First-principles data

WC predicts that Cd2Zn2S3Se (space group Cmm2) has an average volume per atom of 22.6 Å³ per atom. r2SCAN+D3(BJ) predicts that the (110) surface of ZnCN2 (space group I-42d) (6.2 Å film) has a surface energy of 0.48 J m⁻². DFT (r2SCAN) predicts that Zr2FeH5 (space group P4/ncc) has a magnetic moment per atom of 0.00 μB per atom. r2SCAN+U predicts that MgNiSiO4 (space group Pnma) (at 600 K) has a lattice thermal conductivity (kL) of 5.5 W/(m·K), an isotopically pure lattice thermal conductivity of 5.5 W/(m·K), a phonon thermal conductivity for a grain size of 100 nm of 4.3 W/(m·K), a lattice heat diffusivity of 1.5 mm²/s, a CV per unit volume of 3.59 MJ/(m³ K) and an anharmonic linewidth/frequency (heat-capacity-weighted, %) of 2.7. HSE06 + spin-orbit coupling predicts that electrons as charge carriers in NH4Be2(BO3)F2 (space group R3) has a Seebeck coefficient S at T = 900 K and doping concentration 1e+18 cm⁻³ of -566 μV/K, a Seebeck coefficient S at T = 900 K and doping concentration 1e+19 cm⁻³ of -368 μV/K and a Seebeck coefficient S at T = 900 K and doping concentration 1e+20 cm⁻³ of -182 μV/K. r2SCAN+rVV10 predicts that AgCd2InSe4 (space group I-42m) (at 300 K) has a lattice thermal conductivity (kL) of 1.4 W/(m·K), an isotopically pure lattice thermal conductivity of 1.4 W/(m·K), a phonon thermal conductivity for a grain size of 100 nm of 0.98 W/(m·K), a lattice heat diffusivity of 1.0 mm²/s, a CV per unit volume of 1.43 MJ/(m³ K) and an anharmonic linewidth/frequency (heat-capacity-weighted, %) of 3.7. PBEsol+DMFT predicts that Zr4Ir4FeCoNi2Al4 (space group I-42m) (+3% biaxial strain in the (001) plane) has a largest paramagnetic-state d-shell local moment at long times of 0.730 Bohr magnetons, a largest unscreened (instantaneous) d-shell local moment of 1.837 Bohr magnetons and a QP mass enhancement of 1.740. DFT (r2SCAN) gives VW2B2 (space group P4/mbm) a distance between nearest boron atoms of 1.90 Å, a W–B nearest-neighbor distance of 2.33 Å and a V–B nearest-neighbor distance of 2.36 Å. r2SCAN shifted to the HSE06 gap gives AgMg2WO6 (space group P1) a computed blueshift of the absorption onset from the bandgap of 0.02 eV, a direct optical absorption onset E_onset at 10 μm⁻¹ of 1.77 eV, an optical absorption coefficient for vertical transitions at a wavelength of 589 nm of 30 per μm and an ideal solar cell efficiency for a 0.5 μm thick absorber with direct absorption only of 30.9 %. r2SCAN+U gives WO2 (space group Pbcn) an elastic shear modulus of 50 GPa and a Young's modulus of 142 GPa. DFT (r2SCAN) predicts that YHfAs2 (space group R-3m) has an average volume per atom of 21.9 Å³ per atom. r2SCAN + spin-orbit coupling predicts that holes in BaSrAg2Se2F2 (space group P4mm) has a Seebeck coefficient S at T = 900 K and doping concentration 1e+18 cm⁻³ of 700 μV/K, a Seebeck coefficient S at T = 900 K and doping concentration 1e+19 cm⁻³ of 502 μV/K, a Seebeck coefficient S at T = 900 K and doping concentration 1e+20 cm⁻³ of 308 μV/K and a Seebeck coefficient S at T = 900 K and doping concentration 1e+21 cm⁻³ of 133 μV/K. hybrid DFT (HSE06) predicts that a Fe_Zn center in ordered ZnSe0.875S0.125 (space group F-43m) (site 16e at 0.62 0.62 0.62) has an emission FWHM at 300 K for electron capture in charge state +1 of 0.30 eV. r2SCAN+U gives Cu3NiO(PO4)2 (space group P21/c) a valence-band separation Ev1 − Ev2 within the VBM spin channel of 0.09 eV. PET-MAD-S 1.6 (machine-learned potential) predicts that Mo2P3 (space group P-6m2) (+1.5% biaxial strain in the (0001) plane) has an average volume per atom of 15.8 Å³ per atom. DFT (r2SCAN) predicts that Nb5N4 (space group Pmn21) has a D_calc of 8.28 g cm⁻³, an energy above the convex hull of competing phases of 52 meV/atom, an energy of cohesion of 6.89 eV atom⁻¹ and a total density of states (TDOS) at EF of 0.27 per eV per atom.